Calculated properties

1. tetragonal Ag2BeSnTe4 (I-42m): r2SCAN+rVV10 phonon entropy at 50 K 72.8 J/(mol K), phonon entropy at 100 K 156.8 J/(mol K), phonon entropy at 200 K 270.4 J/(mol K), phonon entropy at 298 K 344.0 J/(mol K), phonon entropy at 600 K 479.2 J/(mol K), phonon entropy at 1000 K 580.0 J/(mol K)
2. D019 Fe3Ge (P63/mmc): DFT (r2SCAN) phonon entropy at 50 K 7.6 J/(mol K), phonon entropy at 100 K 34.0 J/(mol K), phonon entropy at 200 K 84.8 J/(mol K), phonon entropy at 298 K 120.8 J/(mol K), phonon entropy at 600 K 187.6 J/(mol K), phonon entropy at 1000 K 238.0 J/(mol K)